We ran hybrid DFT (HSE06) on a (100)-oriented BaNd2O5Pt surface (P4/mbm) (terminated by Nd over 2 O, from the bulk band edges) (remark: 4f levels left out) and found that its surface EA is 0.3 eV.

We ran r2SCAN+U on Li2Na2NiO6Te (C2) and found that its DOS effective mass md* of the conduction band is 0.52 m_0, its CB effective density of states at 300 K is 9.5e+18 cm⁻³, its ΔE to next CB (same spin) is 0.87 eV, its mh* is 15 m_0, its m*_DOS,h is 9.2 m_0 and its VB effective density of states at 300 K is 7e+20 cm⁻³.